[r²SCAN] intermetallic MgLaCd (Cmcm): unit cell volume = 316.2 Å³, number of formula units Z = 4
[PET-MAD-S 1.6+D3(BJ) (machine-learned potential)] ScRhTe (F-43m): unit cell volume = 244.6 Å³, number of atoms in the cell = 12
[r2SCAN+U] Cu₂₀GeO₁₂(AsO₄)₇ (P1): cell volume = 781.3 Å³, number of atoms in the cell = 68
[LDA] PdPt₇Ge₄Si₄ (Cm): cell volume = 486.6 Å³, number of formula units Z = 2
[GGA-PBEsol] indium scandium oxide (In₃ScO₆) (R3): unit cell volume (hexagonal axes, Z = 3) = 374.9 Å³, volume per atom = 12.50 Å³
[r2SCAN+rVV10] Ta₂MoSe₄Te₂ (P3m1): unit-cell volume (9 atoms) = 216.5 Å³
[r2SCAN+rVV10] potassium dysprosium selenide (KDySe₂) (R3̄m): cell volume V (hexagonal axes) = 340.4 Å³, number of atoms in the cell = 12
[HSE06] HfThI8 (I-4m2): unit cell volume (20 atoms) = 774.9 Å³, volume per atom = 38.74 Å³